First-principles data

Q: What does PET-OMat-S (machine-learned potential) give for KBaTa2O6 (space group Fm-3m)?
A: The volume of the unit cell (Z = 4) is 543.6 Å³ and the volume per atom is 13.59 Å³.

Task: estimate the PBE result for tetragonal Co₄V₄Ge₇ (space group I4/mmm).
Answer: volume of the conventional unit cell (60 atoms) 803.4 Å³

Q: What does r2SCAN give for tetragonal YScTa₂Ge₂ (space group P4mm)?
A: The unit cell volume is 120.5 Å³, the number of atoms in the cell is 6 and the volume per atom is 20.08 Å³.

Task: estimate the r2SCAN result for ScTa3 (space group Fm-3m).
Answer: volume of the conventional unit cell (Z = 4) 302.6 Å³ and volume per atom 18.91 Å³

Q: What does PET-OMAD-S (machine-learned potential) give for CdMgS2 (space group P4/mmm)?
A: The cell volume (4 atoms) is 74.84 Å³.

Task: estimate the r2SCAN result for CaAuTl (space group Pnma).
Answer: unit cell volume 296.9 Å³, number of atoms in the cell 12 and volume per atom 24.74 Å³

Q: What does r²SCAN+SOC give for rhombohedral Ta₂PtTi₃ (space group R3̄m)?
A: The cell volume (hexagonal axes, 18 atoms) is 302.2 Å³.

Q: What does MACE-MPA-0 (machine-learned potential) give for trigonal BaMg₂Bi₂ (space group P3̄m1)?
A: The cell volume V is 173.2 Å³ and the number of formula units Z is 1.

Task: estimate the r2SCAN result for trigonal Co₂CrO₆ (space group P3̄1m).
Answer: unit cell volume (9 atoms) 77.76 Å³

Q: What does PET-MAD-S 1.6 (machine-learned potential) give for matlockite-type SrFCl (space group P4/nmm)?
A: The cell volume V is 119.2 Å³ and the number of atoms in the cell is 6.

Q: What does r2SCAN give for cubic Ba₃Au₂Al₂O₅ (space group I2₁3)?
A: The unit cell volume (48 atoms) is 944.2 Å³ and the volume per atom is 19.67 Å³.

Task: estimate the PET-OMat-S (machine-learned potential) result for orthorhombic Ca₂AsN₃ (space group Cmc2₁).
Answer: unit-cell volume 371.5 Å³ and number of formula units Z 4

Q: What does WC give for trigonal MgCd₃Sn₂O₆ (space group P3m1)?
A: The cell volume is 197.8 Å³ and the number of formula units Z is 1.

Task: estimate the PET-OMat-S (machine-learned potential) result for cubic ScPtCdAl (space group F4̄3m).
Answer: unit cell volume 288.5 Å³ and number of atoms in the cell 16

Task: estimate the PBEsol result for monoclinic TaZrTi₂N₄ (space group C2/m).
Answer: unit cell volume 163.5 Å³ and number of atoms in the cell 16

Q: What does r2SCAN give for cubic Na₂Te (space group Fm3̄m)?
A: The cell volume V is 387.6 Å³ and the number of atoms in the cell is 12.

Task: estimate the LDA result for trigonal B₄N₃P (space group P3m1).
Answer: volume of the unit cell (Z = 1) 56.06 Å³ and volume per atom 7.008 Å³

Q: What does mBEEF give for tetragonal MgHfZrPd (space group P4mm)?
A: The conventional cell volume is 78.27 Å³, the number of formula units Z is 1 and the volume per atom is 19.57 Å³.

Q: What does PBEsol give for tetragonal MgCdHg₂Se₄ (space group I4̄2m)?
A: The conventional cell volume (16 atoms) is 449.0 Å³.

Q: What does r2SCAN give for cubic Co (space group Fm3̄m)?
A: The volume of the unit cell (4 atoms) is 43.29 Å³.

Q: What does PET-OMat-S (machine-learned potential) give for Cu2MgHfSe4 (space group P-3m1)?
A: The cell volume (Z = 1) is 192.1 Å³ and the volume per atom is 24.02 Å³.

Task: estimate the rVV10 result for trigonal WSeTe (space group P3̄m1).
Answer: unit cell volume 143.6 Å³, number of atoms in the cell 6 and volume per atom 23.93 Å³

Task: estimate the PET-OMat-S (machine-learned potential) result for GeSb2S2Te2 (space group Pmm2).
Answer: volume of the conventional unit cell (14 atoms) 420.4 Å³

Q: What does LDA give for PbMg2ZnTe4 (space group Pmm2)?
A: The unit cell volume is 272.8 Å³, the number of atoms in the cell is 8 and the volume per atom is 34.10 Å³.

Task: estimate the r2SCAN result for La2Pt6InB (space group R-3m).
Answer: volume of the conventional unit cell (hexagonal axes) 1149 Å³ and number of formula units Z 6

Task: estimate the r2SCAN result for triclinic Na₅Bi(P₂O₇)₂ (space group P1̄).
Answer: cell volume V 606.7 Å³ and number of atoms in the cell 48

Task: estimate the r²SCAN+rVV10 result for CsPo (space group P-62m).
Answer: cell volume V (Z = 6) 665.9 Å³ and volume per atom 55.49 Å³

Q: What does PBE give for rutile SnO₂?
A: The cell volume V (6 atoms) is 75.70 Å³ and the volume per atom is 12.62 Å³.

Task: estimate the r²SCAN+rVV10 result for monoclinic BiPd₂ZrS₆ (space group Pm).
Answer: cell volume V (Z = 4) 859.2 Å³ and volume per atom 21.48 Å³

Task: estimate the LDA result for rhombohedral Y₃ScO₆ (space group R3̄).
Answer: unit-cell volume (hexagonal axes, 60 atoms) 812.4 Å³ and volume per atom 13.54 Å³

Task: estimate the r²SCAN-L result for tetragonal SnSi₂Ge₃ (space group I4̄m2).
Answer: unit cell volume (12 atoms) 285.3 Å³

Q: What does r²SCAN+rVV10 give for monoclinic Ag₂HgGeSe₂S₂ (space group C2)?
A: The cell volume V (Z = 2) is 384.3 Å³.